First-principles data

With HSE06, we obtain for O on the N site (O_N) in orthorhombic In2AlN3 (Cmc2_1) (at (0.15, 0.18, 0.6) on the 8b Wyckoff position) a transition level ε(+/0) measured from the VBM of 2.04 eV and a transition level ε(+/0) measured down from the CBM of 0.02 eV.

With r2SCAN with HSE06 band edges, we obtain for the O vacancy (V_O) in orthorhombic LaYO3 (on the 8d position, fractional coordinates 0.19, 0.57, 0.69) (remark: further charges may be stable) a transition level ε(2+/+) measured from the VBM of 3.27 eV, a transition level ε(2+/+) measured down from the CBM of 3.05 eV, a transition level ε(+/0) measured from the VBM of 4.28 eV, a transition level ε(+/0) measured down from the CBM of 2.03 eV, a transition level ε(0/-) measured from the VBM of 5.31 eV and a transition level ε(0/-) measured down from the CBM of 1.00 eV.

Calculations on the S vacancy (V_S) in trigonal WMo2Se2S4 (P3m1) (1b position, fractional coordinates 1/3, 2/3, 0.42) with DD-RSH-CAM yield a transition level ε(0/-) measured from the VBM of 0.87 eV and a transition level ε(0/-) measured down from the CBM of 0.34 eV.

Calculations on F on the O site (F_O) in cubic Y2O3 (Ia-3) with HSE06 (remark: further charges may be stable) yield a transition level ε(+/0) measured from the VBM of 5.06 eV, a transition level ε(+/0) measured down from the CBM of 0.59 eV, a transition level ε(0/-) measured from the VBM of 5.64 eV and a transition level ε(0/-) measured down from the CBM of 0.01 eV.

With PBE0, we obtain for Y on the Zr site next to Sc on the Hf site (Y_Zr–Sc_Hf) in HfZrO4 (Pc) (ordered mixed crystal) a transition level ε(0/2-) measured from the VBM of 1.44 eV.

Calculations on the Cd vacancy (V_Cd) in monoclinic MgCdTe2 (Cm) (site at 0.75 0 0.25, multiplicity 2, Wyckoff letter a) with r2SCAN+rVV10 with HSE06 band edges yield a transition level ε(-/2-) measured from the VBM of 1.18 eV and a transition level ε(-/2-) measured down from the CBM of 1.20 eV.

Calculations on the O vacancy (Vac_O) in monoclinic AlVO4 (C2/m) (Wyckoff position 4i (0.14, 0, 0.01)) with HSE06 (remark: further charges may be stable) yield a transition level ε(2+/+) measured from the VBM of 2.11 eV and a transition level ε(2+/+) measured down from the CBM of 1.76 eV.

Calculations on the In vacancy (V_In) in rhombohedral In2S3 (R-3c) with HSE06 (remark: further charges may be stable) yield a transition level ε(3+/+) measured from the VBM of 0.80 eV, a transition level ε(3+/+) measured down from the CBM of 0.59 eV, a transition level ε(+/-) measured from the VBM of 1.35 eV, a transition level ε(+/-) measured down from the CBM of 0.04 eV, a transition level ε(-/3-) measured from the VBM of 1.38 eV and a transition level ε(-/3-) measured down from the CBM of 0.01 eV.

Calculations on N on the S site (N_S) in cubic MgZn3S4 (P-43m) with r2SCAN with HSE06 band edges yield a transition level ε(0/-) measured from the VBM of 0.79 eV and a transition level ε(0/-) measured down from the CBM of 2.78 eV.

With r2SCAN+rVV10 with HSE06 band edges, we obtain for Fe on Ga's site in GaAl2Sb3 (Cc) a transition level ε(0/-) measured from the VBM of 0.56 eV, a transition level ε(0/-) measured down from the CBM of 1.02 eV, a transition level ε(-/2-) measured from the VBM of 1.38 eV and a transition level ε(-/2-) measured down from the CBM of 0.20 eV.

With HSE06, we obtain for interstitial Ag (Ag_i) in trigonal AgScSe2 (P-3m1) a transition level ε(+/0) measured from the VBM of 1.50 eV and a transition level ε(+/0) measured down from the CBM of 0.02 eV.

With r2SCAN with HSE06 band edges, we obtain for interstitial H in Bi2TeO6 (P21/c) (remark: further charges may be stable) a transition level ε(+/-) measured from the VBM of 3.16 eV and a transition level ε(+/-) measured down from the CBM of 1.75 eV.

With r2SCAN with HSE06 band edges, we obtain for a P-on-Al antisite defect (P_Al) in monoclinic Sr3Al2P4 (C2/c) (remark: further charges may be stable) a transition level ε(2+/0) measured from the VBM of 0.79 eV, a transition level ε(2+/0) measured down from the CBM of 1.18 eV, a transition level ε(0/2-) measured from the VBM of 1.62 eV and a transition level ε(0/2-) measured down from the CBM of 0.35 eV.

With HSE06, we obtain for In on the Sn site (In_Sn) in ilmenite-type TiSnO3 (R-3) (remark: further charges may be stable) a transition level ε(0/-) measured from the VBM of 0.27 eV and a transition level ε(0/-) measured down from the CBM of 1.63 eV.

With PBE0, we obtain for Mg on the Si site next to Hf on the Si site (Mg_Si–Hf_Si) in β-Si3N4 (remark: the host may rearrange around Hf_Si–Mg_Si(+1)) a transition level ε(+/0) measured from the VBM of 0.58 eV.

With r2SCAN with HSE06 band edges, we obtain for the F vacancy (V_F) in tetragonal SrCaMg2F8 (I-4) (8g (0.18, 0.75, 0.83)) (remark: From another starting structure this defect rearranged the whole cell, so a lower form exists, its energies are upper limits, and its levels may be wrong) a transition level ε(+/0) measured from the VBM of 7.61 eV, a transition level ε(+/0) measured down from the CBM of 1.54 eV, a transition level ε(0/-) measured from the VBM of 7.62 eV and a transition level ε(0/-) measured down from the CBM of 1.53 eV.